Calculated properties

Compound	Symmetry	Case	Functional	Result
W-Ta compound W7Ta	No. 200	-	PBEsol	softest optical mode frequency at q = 0 (negative if unstable) 97.73 cm^-1; λep 0.314; electron mean free path (EMFP) at 300 K 7.932 nm
L10 PtZn	-	P = 5 GPa	LDA	softest optical mode frequency at q = 0 (negative if unstable) 174.0 cm^-1
Ni-Cu-Ru compound NiCuRu	No. 156	-	PBEsol	softest optical mode frequency at q = 0 (negative if unstable) 114.9 cm^-1; ρph(300 K) in the ab plane 12.44 μΩ cm; ρph(300 K) along c 15.64 μΩ cm; λep 0.368; electron mean free path (EMFP) at 300 K 5.476 nm
LaVBN	P4/nmm	-	PET-OMat-S (machine-learned potential)	softest optical mode frequency at q = 0 (negative if unstable) 102.8 cm^-1
Nb4Al2CN	No. 164	-	PET-MAD-S 1.6 (machine-learned potential)	softest optical mode frequency at q = 0 (negative if unstable) 84.61 cm^-1
CaO (calcium oxide)	-	uniaxial strain ∥ [111]: +1.6%	PBEsol	softest optical mode frequency at q = 0 (negative if unstable) 269.1 cm^-1
CaCl2 (calcium chloride)	No. 225	-	PBEsol	softest optical mode frequency at q = 0 (negative if unstable) 161.9 cm^-1
chalcopyrite-type NaPN2	-	+4.5% (001) biaxial strain	PBEsol	softest optical mode frequency at q = 0 (negative if unstable) 145.3 cm^-1; orientation-averaged phonon thermal conductivity at 300 K 12.77 W/mK; phonon thermal conductivity κph in the plane normal to c at 300 K 14.16 W/mK; c-axis component of the lattice thermal conductivity tensor at 300 K 9.974 W/mK; direction-averaged lattice contribution to the thermal conductivity at 300 K with every element isotopically pure 12.77 W/mK